r2SCAN run on Zr2Te (Pnma), (001) surface, ending in half a plane of Zr over Te finished: tensile surface stress averaged over directions = 1.4 N/m
r2SCAN+SOC run on Bi2S6O21 (P-1, no. 2) finished: valence spin splitting = 0.00 meV, valence spin splitting coefficient α = 0.00 eV Å, conduction spin splitting = 0.00 meV, conduction spin splitting coefficient α = 0.00 eV Å
r2SCAN with HSE06 band edges run on beta-potassium carbonate, lithium in an interstitial position, optimal growth conditions for forming the defect (remark: further charges may be stable) finished: formation energy with Fermi level in mid gap = 0.62 eV
r2SCAN run on Eu2Zn7Al (P-4m2, no. 115) (remark: doubtful) finished: density of states within about 0.2 eV of the Fermi level = 0.929 states/eV per atom, spin polarisation near the Fermi level = 46.93 %